| Formula | Space group | Functional | Single-layer strain on separation from the parent crystal [%] | Center-to-center distance between adjacent layers in the bulk [Å] | Shortest interatomic distance between layers [Å] |
|---|---|---|---|---|---|
| GaInSeS | P-3m1 | r2SCAN+rVV10 | -0.2 | 8.13 | 3.77 |